Computed values

r2SCAN predicts that the Ca-Au-Ga compound CaAu<sub>3</sub>Ga<sub>2</sub> [#194] has a states at Fermi level with spin-orbit coupling of 0.29 per eV per atom.